## Lu4Ir7Ge6 in Im-3m, cubic
r2SCAN results
volume: 16.6 Å³ per atom

## BaBeSi in P63/mmc, hexagonal
r2SCAN+rVV10 results
shear modulus: 37 GPa
Young's modulus: 89 GPa

## Hf2NiAsP in P63/mmc, hexagonal
r2SCAN results
density: 10.66 g/cm³
cohesive energy: 5.88 eV/atom
states at Fermi level: 0.17 per eV per atom

## CaIn2Te3I2 in P3m1, trigonal
r2SCAN+rVV10, averaged at 300 K results
mean hole mass: 0.65 mₑ

## SrAlON in I212121, orthorhombic
r2SCAN+rVV10 results
calculated least direct gap: 3.23 eV

## B2 CuPd in Pm-3m
PBEsol results
bulk modulus: 186 GPa

## LiMnVCl6 in P312
r2SCAN+U+rVV10 results
volume: 21.7 Å³ per atom

## Ba2Sn in Fm-3m
r2SCAN results
volume: 49.8 Å³ per atom

## NdSn4Sb5 in R-3m, rhombohedral
r2SCAN+rVV10 results
remark: 4f moments left out
net magnetic moment: 0.00 μB per atom

## Pt3B2 in R-3c
time-dependent LDA results
main peak of electron energy loss by TDDFT: 29.3 eV

## Co9Pd in Amm2, orthorhombic
r2SCAN results
density: 9.48 g/cm³
cohesive energy: 4.62 eV/atom
states at Fermi level: 0.774 per eV per atom

## calcium carbide-I in I4/mmm, tetragonal
PBE0@PBE results
calculated band gap: 3.34 eV

## Mo8B4H in P-42m, tetragonal
r2SCAN results
net magnetic moment: 0.00 μB per atom

## CsSbTeO6 in P312
r2SCAN results
shear modulus: 25 GPa
Young's modulus: 66 GPa

## Mn3(TeO3)4 in P-1
r2SCAN+U results
volume: 13.5 Å³ per atom

## cubic lithium bismuthide
GLLB-SC results
calculated band gap: 1.15 eV
experiment: band gap = 0.7 eV (thermal gap)

## Ba2MnF6 in I4/mmm, tetragonal
r2SCAN+U results
density: 5.19 g/cm³
energy above competing phases: 22 meV/atom

## A15 Nb3Si
PBEsol results
bulk modulus: 197 GPa

## LuF3 (lutetium fluoride) in Pm-3m, cubic
r2SCAN results
density: 4.96 g/cm³
cohesive energy: 6.05 eV/atom
experiment: LuF3 (orthorhombic, Pnma): density = 8.3 g/cm³ (298 K)

## Mg2TaN3 in P31, trigonal
r2SCAN results
density: 7.23 g/cm³
cohesive energy: 5.60 eV/atom

## SrMnF6 in R-3m, rhombohedral
r2SCAN+U results
volume: 12.4 Å³ per atom

## LiYRh4 in F-43m, cubic
PBEsol results
net magnetic moment: 0.00 μB per atom

## B1 scandium monosulfide
LDA results
density of states within about 0.4 eV of the Fermi level: 0.492 states/eV per atom
shear modulus (Hill average): 62.85 GPa
Young's modulus (Hill average): 160.5 GPa
elastic constant C11: 291.4 GPa
elastic constant C12: 33.90 GPa
elastic constant C44: 37.14 GPa

## TlVI3 in P63/mmc, hexagonal
r2SCAN+U+rVV10 results
largest atomic moment: 2.64 μB
magnetisation: 0.00 T
lead of parallel spins over the best other order: -72 meV per magnetic atom